DFT results

Task: estimate the r²SCAN result for Fr2RhF5 (space group P4/mmm) (-1% biaxial strain in the (001) plane).
Answer: ε<sub>zz</sub> (z normal to the (001) plane) 0.280 %

Task: estimate the r²SCAN result for TiNi<sub>5</sub>Cu<sub>2</sub> (space group #139) ((001)-plane biaxial strain: +0.8%).
Answer: ε<sub>zz</sub> (z normal to the (001) plane) -1.190 %